First-principles data

Task: estimate the DFT-r2SCAN result for Mg3ZrRh4 [R-3m, no. 166].
Answer: energy above hull 6 meV/atom, cohesive energy 4.78 eV/atom, states at Fermi level 0.40 per eV per atom, unenhanced Sommerfeld coefficient 7.60 mJ/(mol K²) and density 7.73 g/cm³